DFT results

Task: estimate the r2SCAN+rVV10 with HSE06 band edges result for N_S in Mg4TeSe2S (P-4m2) (growth conditions giving the lowest defect formation energy) (remark: further charges may be stable).
Answer: formation energy with Fermi level at valence band top (charge 0) 1.89 eV and formation energy with Fermi level at valence band top (charge -1) 2.51 eV

Task: estimate the r2SCAN meta-GGA result for ScTi2W (P4/mmm).
Answer: magnetisation 0.24 T and spin polarisation at Fermi level 40 %